hexagonal RbMnBr3 (P63/mmc) | HSE06 | calculated band gap: 4.62 eV
triclinic BeV2O6 (P-1) | r2SCAN | formation energy: -2.59 eV/atom
delafossite CuGaO2 (R-3m) | PET-OMAD-S (machine-learned potential) | elastic constant C44: 24.20 GPa | Poisson's ratio (Hill average): 0.346 | longitudinal speed of sound in a polycrystal: 6.131 km/s | transverse speed of sound in a polycrystal: 2.972 km/s | elastic Debye temperature: 448.4 K
SnGeO4 (P21/c), (010) surface, 9.4 Å film | PBE | surface energy: 0.88 J/m2
KMgIr4ZnP2 (P4/mmm) | r2SCAN | density: 10.06 g/cm³ | cohesive energy: 4.87 eV/atom | states at Fermi level: 0.38 per eV per atom
orthorhombic MnWI5 (C2221) | r²SCAN+U+rVV10 | density: 5.54 g/cm³
orthorhombic AcPd2Al (Cmcm), (001) facet | r2SCAN | work function: 3.70 eV
fluorite-type SrCl2, +0.5% biaxial strain parallel to (110) | GW (G₀W₀@PBE) | calculated smallest direct gap: 8.085 eV [experiment: unstrained SrCl2 (Fm-3m): band gap 7.5 eV]